{"compound": "VNiAl2", "space_group": "P4/mmm", "method": "r2SCAN", "CIELAB lightness L*": 76, "CIELAB a*": -6, "b*": 1, "metric chroma C*ab": 6}
{"compound": "Ir2CaO6", "space_group": "P-31m", "method": "r2SCAN", "Ca RMS displacement per axis at 0 K [angstrom]": 0.048, "Ir RMS displacement per axis at 0 K [angstrom]": 0.028, "O RMS displacement per axis at 0 K [angstrom]": 0.055}